Calculated properties

formula	space group	system	theory	result
TiYSbO6	P-31c	-	r2SCAN	average on-site IFC (Y) 172 N/m; average on-site IFC (Ti) 336 N/m; average on-site IFC (Sb) 603 N/m; average on-site IFC (O) 218 N/m
PtFeSr4O8	Cmmm	T = 300 K	r²SCAN+U	median MFP of heat-carrying phonons 21 nm; median velocity of the phonons responsible for heat conduction 3.0 km/s; κ-weighted median phonon relaxation time 7.3 ps
GaOF	P41212	-	r2SCAN	NLO coefficient d_powder 0.00 pm/V; maximum SHG coefficient d for parallel pump and harmonic polarizations 0.00 pm/V
Rh2P (110) [Fm-3m]/Rh (110) [Fm-3m]	-	-	r²SCAN+rVV10	work per unit area to separate the interface into two free surfaces 4.27 J m-2; closest atomic contact across the interface 2.15 angstrom; junction contact potential 0.354 eV